Crystal, Space group, Case, Method, Remark, Result
tetragonal lithium aluminum selenide (LiAlSe₂), I-42d, (110) facet, r2SCAN meta-GGA, -, surface energy 0.55 J/m2
Tl2InAlP4, I-4, -, "the study of doping limits (r2SCAN+rVV10, against HSE06's band edges)", -, p-type doping limit above the valence-band top 0.17 eV; n-type doping limit below the conduction-band bottom -0.33 eV
tetragonal Fe₇Pt₃PdNi₃, P4mm, -, GGA-PBEsol, -, bulk modulus 217 GPa
hexagonal Hf₃Zr₃MnSb₂, P-62m, -, r2SCAN meta-GGA, -, field gradient Vzz (Hf) -3.84 ×10²¹ V/m²; field gradient's asymmetry (Hf) 0.20; quadrupole coupling size (Hf) 313 MHz; highest NQR line (Hf) 66.8 MHz; field gradient Vzz (Zr) -6.63 ×10²¹ V/m²; field gradient's asymmetry (Zr) 0.63
trigonal barium cadmium tantalate (Ba₃CdTa₂O₉), P-3m1, -, r2SCAN meta-GGA, -, hole mass (in the ab plane) 1.4 m_e; hole mass (along c) 1.4 m_e
orthorhombic V₁₂Ga₃Sb, Pmmm, -, r2SCAN meta-GGA, -, mean Bader charge (V) 0.41 e; mean Bader charge (Ga) -1.15 e; mean Bader charge (Sb) -1.43 e
KNaAuBi, P21/m, -, r2SCAN+rVV10, -, distance to the next valence band 0.00 eV
trigonal ZrAl₄C₄, P-3m1, -, r2SCAN meta-GGA, -, "spin polarisation of the current, negative for the minority spin 0.00 %; lowest plasma frequency of any direction 0.38 eV; highest plasma frequency of any direction 2.22 eV; resistivity times mean free path 60.1 10⁻¹⁶ Ω m²; resistivity times mean free path, along the best axis 41.7 10⁻¹⁶ Ω m²; resistivity times mean free path, along the worst axis 517.2 10⁻¹⁶ Ω m²"
tetragonal CuMnIn₂Se₄, I-42m, -, r2SCAN+rVV10, -, resistivity times mean free path along worst axis 39.5 ×10⁻¹⁶ Ω m²; spin polarisation of current -1 %
tetragonal Y₂CoInC, P4/mmm, -, r2SCAN meta-GGA, -, nearest neighbours (Co–C) 1.86 Å; nearest neighbours (Y–C) 2.56 Å; nearest neighbours (Y–In) 3.16 Å
ScRu5Al4, P4/mmm, -, r2SCAN meta-GGA, -, formation energy -0.65 eV/atom
cubic Sr₄Sb₆O₁₉, I23, -, r2SCAN meta-GGA, -, energy above hull 32 meV/atom; cohesive energy 4.78 eV/atom; density 5.57 g/cm³; formation energy with spin-orbit coupling -2.137 eV/atom
monoclinic NaY₂OsO₆, P2₁/c, -, r2SCAN meta-GGA, -, electron density of states mass 6.9 m_e; effective density of conduction states at 300 K 4.5e+20 per cm³; distance to the next conduction band of its spin 0.08 eV; hole mass 5.2 m_e; hole density of states mass 5.8 m_e; effective density of valence states at 300 K 3.5e+20 per cm³
chalcopyrite lithium thioindate, -, -, GGA-PBEsol, -, hole mass (harmonic mean over directions) 0.616 m_e; shear modulus (Hill average) 16.13 GPa; Young's modulus (Hill average) 42.60 GPa; elastic constant C11 49.09 GPa; elastic constant C12 30.79 GPa
tetragonal AgHg₂AlSe₄, I-42m, "missing Se atom (v_Se), at the chemical potential limit most favorable to the defect", r2SCAN+rVV10 with HSE06 band edges, further charges may be stable, formation energy with Fermi level at valence band top (charge +2) 0.43 eV; formation energy with Fermi level at valence band top (charge 0) 1.27 eV
UIr2Ge2, I4/mmm, +1% biaxial strain in the (001) plane, HSEsol, not the ground state, density of states within about 0.2 eV of the Fermi level 0.294 states/eV per atom; spin polarisation near the Fermi level -2.15 %; largest spin moment on one atom 2.093 μB
La2Pd3P4, P-4m2, -, r2SCAN meta-GGA, -, absorption of a small sphere in water (400 to 700 nm) 12 μm²/μm³; absorption of a small sphere in water (700 to 1350 nm) 9.4 μm²/μm³
cubic ordered ZnSe₀.₈₇₅S₀.₁₂₅, F-43m, "interstitial S (Sᵢ), at the chemical potential limit most favorable to the defect", r2SCAN with HSE06 band edges, -, formation energy with Fermi level in mid gap 2.05 eV
rhombohedral ordered Mg₀.₄Hg₀.₆Se₀.₂Te₀.₈, R3m, -, MACE-MPA-0 (machine-learned potential), without LO-TO splitting, highest zone-center phonon 245 cm-1
Li3TlTiS4, P-43m, -, r2SCAN+rVV10, -, field gradient Vzz (S) -0.10 ×10²¹ V/m²; field gradient's asymmetry (S) 0.00; quadrupole coupling size (S) 0.167 MHz; highest NQR line (S) 0.084 MHz
tetragonal BeCdSi₂As₄, I-4, -, r2SCAN meta-GGA, -, elastic constant (C16) 0.9 GPa
SrPb2MgCl8, P2/m, -, r2SCAN+rVV10 shifted to the HSE06 gap, -, onset of direct absorption at 1 per μm 4.99 eV; calculated onset above band gap 0.35 eV; onset of direct absorption at 10 per μm 5.13 eV; direct absorption at 589 nm 0.00 per μm; efficiency of an ideal solar cell 0.5 μm thick by direct absorption 0.0 %
Rb2LiNpS4, P2/m, 237Np Mössbauer spectrum, r2SCAN+rVV10, -, isomer shift against NpAl2 (Np) -19 mm/s
rhombohedral ordered GeSe₀.₅S₀.₅, R3m, -, r2SCAN+rVV10, -, energy above hull 96 meV/atom; cohesive energy 3.65 eV/atom; density 4.27 g/cm³
cubic TiMnRhSn, F-43m, -, r2SCAN meta-GGA, -, calculated band gap 0.19 eV
monoclinic Cu₂MnTi₂O₈, C2/m, -, "r2SCAN+U, with HSE06's ε∞", -, "highest vibration at Γ, with the longitudinal shift 751 cm⁻¹; static birefringence 2.46"
CsNO2, P3121, "C on O's site, in equilibrium with the phases into which the crystal would decompose", r2SCAN with HSE06 band edges, further charges may be stable, formation energy with Fermi level in mid gap 6.44 eV
ZrGeSb, P4/nmm, -, r2SCAN meta-GGA, -, highest phonon frequency 218 cm-1; mean phonon frequency 150 cm-1; Debye temperature of the mean phonon frequency 288 K; widest phonon gap 0 cm-1; zero point energy 27.9 meV/atom; isochoric specific heat at 298 K 0.250 J/(g K)
glassy In₁₃Ge₄₇Te₄₀ (at.%), -, -, r2SCAN with HSE06's shift, a learned potential made the glass, refractive index at 1550 nm 4.769
monoclinic Ba₂LaBiO₆, C2/m, missing Ba atom (v_Ba), r2SCAN with HSE06 band edges, -, unpaired electrons (charge +4) 0.00; unpaired electrons (charge +2) 0.00; unpaired electrons (charge +1) 1; unpaired electrons (charge 0) 0.00; unpaired electrons (charge -2) 0.00
YBiO3, C2/c, -, r2SCAN meta-GGA, -, static dielectric constant 22.8
monoclinic Rb₃Pr₂SmSe₆, C2/m, -, r2SCAN+rVV10, -, electron density of states mass 1.3 m_e; effective density of conduction states at 300 K 3.8e+19 per cm³; distance to the next conduction band 0.32 eV; hole mass 0.78 m_e; hole density of states mass 1.5 m_e; effective density of valence states at 300 K 4.4e+19 per cm³